Calculated properties

Crystal; Symmetry; System; Method; Remark; Result
Mn5Co6Si; Immm, #71; (001)-plane biaxial strain: +4.5%; r2SCAN meta-GGA; -; "D(E) averaged from about 0.4 eV below to about 0.4 eV above EF 0.687 states/eV per atom; spin polarization ratio near the Fermi energy 47.91 %; largest single-site spin moment (m_max) 3.197 μB"
Ca4MgIn3; R-3m, #166; Ge at the In position (Ge_In) (14-fold site), 1 of 12 replaced; r2SCAN+SOC; -; D(E) averaged from about 0.4 eV below to about 0.4 eV above EF 0.436 states/eV per atom
RbAgMg2Sb2; P4mm, #99; -; HSE06 hybrid DFT; -; D(E) averaged from about 0.4 eV below to about 0.4 eV above EF 0.116 states/eV per atom
Hf3Ta2WN6; P3m1, #156; uniaxial strain ∥ [11-20]: -3%; WC; -; D(E) averaged from about 0.4 eV below to about 0.4 eV above EF 0.297 states/eV per atom
WSi2; Pnma; +0.8% biaxial strain in the (001) plane; HSE06 hybrid DFT; -; "D(E) averaged from about 0.4 eV below to about 0.4 eV above EF 0.067 states/eV per atom; strain energy Es 2.578 meV per atom; mean in-plane stress (negative in compression) 3.645 GPa"
La2Zn3Ge; Pmm2, #25; Hg at the Zn position (Hg_Zn) (next to 2 Ge and 1 Zn), 1 of 12 replaced; DFT (PBEsol); -; D(E) averaged from about 0.4 eV below to about 0.4 eV above EF 0.820 states/eV per atom
Mg2InGa; P4/mmm, #123; -; HSEsol; doubtful: differences from other cells or methods may come from unequal k-meshes, smearings or other settings; D(E) averaged from about 0.4 eV below to about 0.4 eV above EF 0.298 states/eV per atom
scandium digermanide; C2/c, #15; Zr at the Sc position (Zr_Sc), 1 of 10 replaced; optB88-vdW; -; D(E) averaged from about 0.4 eV below to about 0.4 eV above EF 0.396 states/eV per atom
Hf9Ta2NbO3; P-3m1, #164; uniaxial strain ∥ [0001]: -2.25%; MS0; -; D(E) averaged from about 0.4 eV below to about 0.4 eV above EF 0.643 states/eV per atom
In5NAs4; Imm2, #44; -; HSE06 hybrid DFT; -; D(E) averaged from about 0.4 eV below to about 0.4 eV above EF 0.028 states/eV per atom
Mo2InGaO8; Imm2; +1.5% shear strain between [001] and [010]; DFT (PBEsol); -; "D(E) averaged from about 0.4 eV below to about 0.4 eV above EF 0.379 states/eV per atom; spin polarization ratio near the Fermi energy 39.74 %; largest single-site spin moment (m_max) 0.552 μB; strain energy Es 0.825 meV per atom; τ 1.562 GPa"
Pt2Co3Cu3; R-3m, #166; 1/1 SL; r2SCAN meta-GGA; -; "D(E) averaged from about 0.4 eV below to about 0.4 eV above EF 0.683 states/eV per atom; spin polarization ratio near the Fermi energy -64.05 %; largest single-site spin moment (m_max) 2.050 μB"